- scandium manganese carbide Sc₃MnC₄ (space group Immm, #71): DFT-r2SCAN total spin moment 0.00 μB per formula unit
- Cu₃Pb intermetallic (space group P6₃/mmc, #194): DFT-r2SCAN total spin moment 0.00 μB per formula unit
- Mn₂SiSe₄ (space group Pnma, #62): r2SCAN+rVV10 total spin moment 0.00 μB per formula unit
- manganese boride MnB₄ (space group Immm, #71): N12 (remark: other calculations of this phase find no net moment) total spin moment 0.52 μB per formula unit
- MgPt₇ intermetallic (space group Fm3̄m, #225): DFT-PBE total spin moment 0.00 μB per formula unit
- niobium iridium boride Nb₃IrB₄ (space group Pmmm, #47): DFT-r2SCAN total spin moment 0.00 μB per formula unit
- Rb₇InBr₄F₄ (space group R3m, #160): DFT-r2SCAN total spin moment 0.00 μB per formula unit
- Cd₄P₂Se (space group P4₂/nmc, #137): DFT-r2SCAN total spin moment 0.00 μB per formula unit
- Ba5Sc2NbO9Br2 (space group P4mm): r2SCAN+rVV10 (remark: the magnetic order is undecided) total spin moment 0.71 μB per formula unit
- copper yttrium manganese selenide Cu₂YMnSe₄ (space group I4̄2m, #121): DFT-r2SCAN (remark: another spin order may be lower) total spin moment 4.0 μB per formula unit
- Th2C3 (space group I-43d): DFT-PBEsol total spin moment 0.00 μB per formula unit
- manganese tin selenide MnSnSe₄ (space group C2/m, #12): DFT-HSE06 total spin moment 3.0 μB per formula unit